DFT results

| crystal | symmetry | method | remark | result |
|---|---|---|---|---|
| W3Ni | P4/nmm | DFT (r2SCAN) | - | ρ_calc 17.40 g/cm3; decomposition energy ΔE_d (compound minus competing phases) 69 meV per atom; atomisation energy per atom 7.09 eV/atom; N(E_F) 0.52 per eV per atom |
| BiGeTe3 | P-31m | r2SCAN+rVV10 | - | ρ_calc 6.45 g/cm3; decomposition energy ΔE_d (compound minus competing phases) -27 meV per atom; atomisation energy per atom 2.99 eV/atom |
| K8SrCaW4ReO20(AsO4) | P1, no. 1 | DFT (r2SCAN) | - | ρ_calc 4.01 g/cm3; decomposition energy ΔE_d (compound minus competing phases) 34 meV per atom; atomisation energy per atom 5.38 eV/atom |
| Sc4RuZn | P4/mmm, no. 123 | DFT (r2SCAN) | - | ρ_calc 4.72 g/cm3 |
| melt-quenched amorphous La13.9Hf11.8Zr10O64.3 | - | r2SCAN+rVV10 | a learned potential made the glass | density d 7.09 g/cm3 |
| La3BiO6 | C2/m | DFT (r2SCAN) | - | ρ_calc 7.32 g/cm3; decomposition energy ΔE_d (compound minus competing phases) 27 meV per atom; atomisation energy per atom 6.20 eV/atom |
| Pb2Zr6N5 | R-3m, no. 166 | r2SCAN+rVV10 | - | ρ_calc 8.47 g/cm3; atomisation energy per atom 6.65 eV/atom; N(E_F) 0.263 per eV per atom |
| Mn8Ge | Fmmm, no. 69 | DFT (r2SCAN) | - | ρ_calc 6.36 g/cm3; decomposition energy ΔE_d (compound minus competing phases) 28 meV per atom; atomisation energy per atom 3.35 eV/atom; N(E_F) 0.57 per eV per atom |
| melt-quenched amorphous silicon-tellurium (47 at.% Si and 53 at.% Te) | - | r2SCAN+rVV10 | a learned potential made the glass | density d 4.15 g/cm3 |
| K2Fe2SnSi5O16 | P1, no. 1 | r2SCAN+U | - | ρ_calc 2.96 g/cm3 |
| amorphous Hf58Ta31Nb11 oxide | - | r2SCAN+rVV10 | a learned potential made the glass | volumetric mass density 8.100 g/cm3; elastic modulus (E) 107.583 GPa; mean cation coordination number 6.027; mean bond length 2.047 angstrom; energy of formation ΔE_f -3.379 eV/atom |
| LiLa2FeO6 | R-3, no. 148 | r2SCAN+U | - | ρ_calc 6.43 g/cm3; decomposition energy ΔE_d (compound minus competing phases) -28 meV per atom |